Simulation summary

Within r2SCAN, orthorhombic Sr2Al2O5 (Ima2, No. 46) is found to have a volume of the conventional unit cell of 447.1 Å³ and a number of formula units Z of 4.
tetragonal InScN2 (I-42d, No. 122) was studied in revTPSS, where its volume of the conventional unit cell equals 244.0 Å³, its number of formula units Z equals 4 and its volume per atom equals 15.25 Å³.
Within GFN1-xTB (tight binding), trigonal SnSi5 (P3m1, No. 156) is found to have a volume of the conventional unit cell of 140.4 Å³, a number of atoms in the cell of 6 and a volume per atom of 23.39 Å³.
Within PET-OMAD-S (machine-learned potential), cubic ScPb2TaS6 (Fm-3m, No. 225) is found to have a volume of the conventional unit cell of 904.8 Å³ and a number of atoms in the cell of 40.
Within r2SCAN+U, monoclinic Li7Ni5O12 (C2, No. 5) is found to have a volume of the conventional unit cell of 390.2 Å³ and a number of formula units Z of 2.
monoclinic MnFeO2 (C2/m, No. 12) was studied in r2SCAN+U+rVV10, where its volume of the conventional unit cell equals 83.76 Å³ and its number of formula units Z equals 2.
Within r2SCAN, orthorhombic LaInGaSn (Pmmm, No. 47) is found to have a volume of the conventional unit cell (4 atoms) of 102.4 Å³ and a volume per atom of 25.61 Å³.
hexagonal PdNiBi (P-62m, No. 189) was studied in HSE06, where its volume of the conventional unit cell (9 atoms) equals 154.7 Å³.
Cs2ZnZrSe4 (Fddd) was studied in r2SCAN+rVV10, where its volume of the conventional unit cell (64 atoms) equals 2244 Å³.
orthorhombic Zr3Ru3Ir3Al2In (Imm2, No. 44) was studied in HSE06, where its volume of the conventional unit cell (24 atoms) equals 378.8 Å³ and its volume per atom equals 15.78 Å³.
monoclinic chromium(II,III) fluoride (C2/c, No. 15) was studied in LDA, where its volume of the conventional unit cell (28 atoms) equals 328.2 Å³.
triclinic C12H11Cl3N3Ru (P-1, No. 2) was studied in r2SCAN+rVV10, where its volume of the conventional unit cell equals 684.6 Å³ and its number of atoms in the cell equals 60.
Within PET-OMat-S (machine-learned potential), orthorhombic Hg3TeSe2 (Cmc2_1, No. 36) is found to have a volume of the conventional unit cell (Z = 4) of 786.3 Å³.
Within Tersoff (force field), rhombohedral Ge3Si7 (R3m, No. 160) is found to have a volume of the conventional unit cell (hexagonal axes) of 623.1 Å³ and a number of formula units Z of 3.
Within PBEsol, Zn3MnO4 (Pmmm) is found to have a volume of the conventional unit cell of 79.47 Å³ and a number of formula units Z of 1.
Within r2SCAN, Ti6ON (P-31c) is found to have a volume of the conventional unit cell (16 atoms) of 217.6 Å³ and a volume per atom of 13.60 Å³.